Computed values

compound & symmetry & system & functional & lowest zone-center optical phonon frequency (negative if imaginary) [cm⁻¹] \\
\hline
ordered Hg₀.₅Zn₀.₅Te & #122 & - & HISS & 33.89 \\
ordered Ga₀.₇₅Al₀.₂₅P₀.₅Sb₀.₅ & #160 & uniaxial [112̄0] strain of -2.4% & GGA-PBEsol & 37.69 \\